Compound & Space group & System & Method & Remark & Result \\
\hline
brannerite-type MgV$_{2}$O$_{6}$ & - & H$_{i}$ defect & DD-RSH-CAM & - & ε(+/0) − E$_{v}$ 2.30 eV; donor ionization energy (+/0) 3.08 eV \\
M'-type LuTaO$_{4}$ & - & Lu$_{i}$ defect & HSE06 hybrid DFT & - & ε(3+/2+) − E$_{v}$ 4.26 eV; E$_{c}$ − ε(3+/2+) 1.49 eV; ε(2+/+) − E$_{v}$ 4.48 eV; E$_{c}$ − ε(2+/+) 1.27 eV \\
BaTe4O9 & C2/c & interstitial O & HSE06 hybrid DFT & further charges may be stable & ε(0/2-) − E$_{v}$ 2.21 eV; E$_{c}$ − ε(0/2-) 2.09 eV \\
Sr$_{3}$GaN$_{3}$ & P6$_{3}$/m, no. 176 & Mn$_{Ga}$ defect & r2SCAN with HSE06 band edges & further charges may be stable; Its formation energy is below zero at every Fermi level, so either the crystal takes up this defect in bulk, or a competing phase that would limit it isn't listed & ε(2+/+) − E$_{v}$ 0.83 eV; E$_{c}$ − ε(2+/+) 0.59 eV \\
BaSr3Ti4O12 & P4/mmm & O vacancy, site 2h at 0.5 0.5 0.25 & HSE06 hybrid DFT & further charges may be stable; By its imaginary polar vibration the perfect crystal would distort at 0 K, and these numbers are for the undistorted form & ε(2+/+) − E$_{v}$ 3.29 eV; E$_{c}$ − ε(2+/+) 0.00 eV; ε(+/0) − E$_{v}$ 3.29 eV; donor ionization energy (+/0) 0.00 eV \\
A-type La$_{2}$O$_{3}$ & - & Si$_{La}$–H$_{i}$ center & HSE06 hybrid DFT & - & ε(2+/0) − E$_{v}$ 3.55 eV; E$_{c}$ − ε(2+/0) 1.76 eV; ε(0/2-) − E$_{v}$ 4.73 eV; E$_{c}$ − ε(0/2-) 0.58 eV \\
Mg$_{2}$Zn$_{3}$SeS$_{4}$ & I$\bar{4}$m2, no. 119 & Al$_{Zn}$ defect, 2a site at (0, 0, 0) & DD-RSH-CAM & - & ε(+/0) − E$_{v}$ 4.20 eV; donor ionization energy (+/0) 0.05 eV \\
TaOI$_{2}$ & C2/m, no. 12 & S$_{O}$ defect & HSE06 hybrid DFT & - & acceptor ionization energy (0/-) 1.65 eV; E$_{c}$ − ε(0/-) 0.03 eV \\
Ca5Al2P6 & Pbam & Ge on P's site, site 4h at 0.01 0.41 0.5 & HSE06 hybrid DFT & - & ε(+/0) − E$_{v}$ 0.15 eV; donor ionization energy (+/0) 1.04 eV; acceptor ionization energy (0/-) 0.64 eV; E$_{c}$ − ε(0/-) 0.55 eV \\
beta-Si3N4 & P63/m & C on N's site next to a vacancy of N & HSE06 hybrid DFT & - & ε(2-/3-) − E$_{v}$ 5.62 eV; E$_{c}$ − ε(2-/3-) 0.16 eV \\
ZnGa$_{2}$S$_{4}$ & P$\bar{4}$2m, no. 111 & S$_{Zn}$ defect & r2SCAN with HSE06 band edges & further charges may be stable & ε(3+/+) − E$_{v}$ 0.23 eV; E$_{c}$ − ε(3+/+) 2.94 eV; ε(+/0) − E$_{v}$ 0.90 eV; donor ionization energy (+/0) 2.28 eV; ε(0/2-) − E$_{v}$ 2.24 eV; E$_{c}$ − ε(0/2-) 0.94 eV \\
quartz (SiO$_{2}$) & P3$_{2}$21, no. 154 & B$_{Si}$–P$_{Si}$ center & r2SCAN meta-GGA & - & ε(+/0) − E$_{v}$ 0.12 eV \\
Ca$_{2}$ZrTiSi$_{2}$O$_{10}$ & P$\bar{1}$, no. 2 & V$_{Si}$ defect & HSE06 hybrid DFT & further charges may be stable & ε(2-/4-) − E$_{v}$ 2.47 eV; E$_{c}$ − ε(2-/4-) 2.54 eV \\
Si & - & B$_{Si}$–Zn$_{Si}$ center & HSE06 hybrid DFT & - & acceptor ionization energy (0/-) 0.23 eV; E$_{c}$ − ε(0/-) 0.91 eV; ε(-/2-) − E$_{v}$ 0.82 eV; E$_{c}$ − ε(-/2-) 0.33 eV \\
monoclinic ZrO$_{2}$ & - & Mg$_{Zr}$–F$_{i}$ center & HSE06 hybrid DFT & Mg_Zr–F_i(-1) can rearrange into a lower defect; Mg_Zr–F_i can rearrange into a lower defect & ε(-/3-) − E$_{v}$ 2.14 eV; E$_{c}$ − ε(-/3-) 3.07 eV \\
Ba$_{2}$Cu$_{2}$Cd$_{2}$S$_{5}$ & C2/m, no. 12 & V$_{Ba}$ defect & r2SCAN with HSE06 band edges & further charges may be stable & ε(-/2-) − E$_{v}$ 0.67 eV; E$_{c}$ − ε(-/2-) 1.52 eV \\
wurtzite-stannite Ag$_{2}$ZnSiS$_{4}$ & - & V$_{S}$ defect, 2a site at (0, 0.39, 0.85) & HSE06 hybrid DFT & - & ε(2+/0) − E$_{v}$ 0.47 eV; E$_{c}$ − ε(2+/0) 2.07 eV; acceptor ionization energy (0/-) 2.27 eV; E$_{c}$ − ε(0/-) 0.27 eV; ε(-/2-) − E$_{v}$ 2.34 eV; E$_{c}$ − ε(-/2-) 0.20 eV \\
chalcopyrite CdSiAs$_{2}$ & - & V$_{Si}$ defect & r2SCAN with HSE06 band edges & further charges may be stable & ε(2+/0) − E$_{v}$ 0.28 eV; E$_{c}$ − ε(2+/0) 1.14 eV; ε(0/3-) − E$_{v}$ 1.07 eV; E$_{c}$ − ε(0/3-) 0.36 eV; ε(3-/4-) − E$_{v}$ 1.33 eV; E$_{c}$ − ε(3-/4-) 0.10 eV \\
amorphous ZrSiO4 & - & Ge on Si's site, mean over sites & HSE06 hybrid DFT & this method failed its lab check; a learned potential made the glass & acceptor ionization energy (0/-) 5.09 eV; E$_{c}$ − ε(0/-) 0.48 eV; ε(-/2-) − E$_{v}$ 3.39 eV; E$_{c}$ − ε(-/2-) 2.18 eV; ε(0/2-) − E$_{v}$ 4.24 eV; E$_{c}$ − ε(0/2-) 1.33 eV \\
Ag$_{2}$VO$_{2}$(AsO$_{4}$) & P$\bar{1}$, no. 2 & F$_{O}$ defect, crystallographic site 2i, (x, y, z) = (0.17, 1.0, 0.26) & r2SCAN with HSE06 band edges & - & ε(+/-) − E$_{v}$ 1.82 eV; E$_{c}$ − ε(+/-) 1.09 eV \\
Mg$_{2}$HgZnSe$_{4}$ & I$\bar{4}$2m, no. 121 & V$_{Mg}$ defect & r2SCAN+rVV10 with HSE06 band edges & - & ε(2+/0) − E$_{v}$ 0.55 eV; E$_{c}$ − ε(2+/0) 1.58 eV; ε(-/2-) − E$_{v}$ 1.21 eV; E$_{c}$ − ε(-/2-) 0.92 eV \\
β-NaFeO2-type LiInSe$_{2}$ & - & In$_{i}$ defect & r2SCAN+rVV10 with HSE06 band edges & - & ε(+/-) − E$_{v}$ 2.35 eV; E$_{c}$ − ε(+/-) 0.31 eV \\
antiperovskite Ca$_{3}$SnO & - & V$_{Sn}$ defect & HSE06 hybrid DFT & further charges may be stable & ε(2+/+) − E$_{v}$ 0.36 eV; E$_{c}$ − ε(2+/+) 0.01 eV; ε(+/0) − E$_{v}$ 0.37 eV; donor ionization energy (+/0) 0.00 eV \\
BaCu$_{2}$GeS$_{4}$ & P3$_{1}$21, no. 152 & H$_{i}$ defect & r2SCAN with HSE06 band edges & further charges may be stable & ε(+/-) − E$_{v}$ 1.07 eV; E$_{c}$ − ε(+/-) 1.32 eV \\